{"compound": "CaY₂Mg", "space_group": "P4/mmm", "method": "r2SCAN", "energy above hull [meV/atom]": 75, "cohesive energy [eV/atom]": 2.99, "states at Fermi level [per eV per atom]": 0.83, "unenhanced Sommerfeld coefficient [mJ/(mol K²)]": 7.80, "density [g/cm³]": 3.07}
{"compound": "CsRb2PuBr5", "space_group": "Immm", "method": "r²SCAN+rVV10", "energy above hull [meV/atom]": 58, "cohesive energy [eV/atom]": 3.40, "states at Fermi level [per eV per atom]": 0.12, "unenhanced Sommerfeld coefficient [mJ/(mol K²)]": 2.61, "density [g/cm³]": 4.19, "formation energy with spin-orbit coupling [eV/atom]": -1.854}
{"compound": "Hf₂TiC₂", "space_group": "Pmmn", "method": "r2SCAN", "energy above hull [meV/atom]": 93, "cohesive energy [eV/atom]": 7.36, "states at Fermi level [per eV per atom]": 0.39, "unenhanced Sommerfeld coefficient [mJ/(mol K²)]": 4.55, "density [g/cm³]": 10.15, "formation energy with spin-orbit coupling [eV/atom]": -0.829}
{"compound": "Ca₃Mg₃Zn", "space_group": "P2₁/m", "method": "r2SCAN", "energy above hull [meV/atom]": 97, "cohesive energy [eV/atom]": 1.90, "states at Fermi level [per eV per atom]": 0.56, "unenhanced Sommerfeld coefficient [mJ/(mol K²)]": 9.24, "density [g/cm³]": 2.13}
{"compound": "YPtSi₂", "space_group": "Immm", "method": "r2SCAN", "energy above hull [meV/atom]": 2, "cohesive energy [eV/atom]": 5.83, "states at Fermi level [per eV per atom]": 0.22, "unenhanced Sommerfeld coefficient [mJ/(mol K²)]": 2.04, "density [g/cm³]": 7.85, "formation energy with spin-orbit coupling [eV/atom]": -1.045}
{"compound": "Sc₂Co₁₂B₇", "space_group": "P-6", "method": "r2SCAN", "energy above hull [meV/atom]": 84, "cohesive energy [eV/atom]": 5.41, "states at Fermi level [per eV per atom]": 0.70, "unenhanced Sommerfeld coefficient [mJ/(mol K²)]": 34.6, "density [g/cm³]": 7.37}
{"compound": "ScRh₃As₂", "space_group": "C2/m", "method": "r2SCAN", "energy above hull [meV/atom]": 55, "cohesive energy [eV/atom]": 5.17, "states at Fermi level [per eV per atom]": 0.32, "unenhanced Sommerfeld coefficient [mJ/(mol K²)]": 4.50, "density [g/cm³]": 8.71}
{"compound": "TiPdAgAl", "space_group": "F-43m", "method": "r2SCAN", "energy above hull [meV/atom]": 85, "cohesive energy [eV/atom]": 4.25, "states at Fermi level [per eV per atom]": 0.48, "unenhanced Sommerfeld coefficient [mJ/(mol K²)]": 4.56, "density [g/cm³]": 7.68}
{"compound": "Nb₂VRh", "space_group": "Ama2", "method": "r2SCAN", "energy above hull [meV/atom]": 44, "cohesive energy [eV/atom]": 6.03, "states at Fermi level [per eV per atom]": 0.59, "unenhanced Sommerfeld coefficient [mJ/(mol K²)]": 5.52, "density [g/cm³]": 8.88}
{"compound": "ZrPt", "space_group": "Cmcm", "measured": "formation enthalpy = -0.99 eV/atom", "method": "r2SCAN", "energy above hull [meV/atom]": 0.0, "cohesive energy [eV/atom]": 6.89, "states at Fermi level [per eV per atom]": 0.38, "unenhanced Sommerfeld coefficient [mJ/(mol K²)]": 1.80, "density [g/cm³]": 12.42, "formation energy with spin-orbit coupling [eV/atom]": -1.199}
{"compound": "Sc₂Al₃", "space_group": "Fdd2", "method": "r2SCAN", "energy above hull [meV/atom]": 58, "cohesive energy [eV/atom]": 4.22, "states at Fermi level [per eV per atom]": 0.72, "unenhanced Sommerfeld coefficient [mJ/(mol K²)]": 8.50, "density [g/cm³]": 2.95}
{"compound": "Ba₃Al", "space_group": "Pnma", "method": "r2SCAN", "energy above hull [meV/atom]": 50, "cohesive energy [eV/atom]": 2.51, "states at Fermi level [per eV per atom]": 0.38, "unenhanced Sommerfeld coefficient [mJ/(mol K²)]": 3.56, "density [g/cm³]": 3.55}